Crystal, Symmetry, Functional, Remark, Result
K2MnF5, No. 123, DFT (r2SCAN), not the ground state, conventional cell volume 135.5 Å³; number of atoms in the cell 8
Ba2CuH5, No. 107, DFT (r2SCAN), -, volume of the conventional unit cell 248.8 Å³; number of atoms in the cell 16; volume per atom 15.55 Å³